Calculated properties

Compound  Space group  Theory  Remark  Mn2RuAl3–Mn2RuGa3 mixing energy (P4/mmm endmembers as reference) [meV atom⁻¹]
Mn4Ru2Al3Ga3 intermetallic  I4/mmm, no. 139  PET-OMat-S (machine-learned potential)  doubtful: the cell and its end members may not have kept one structure  6.365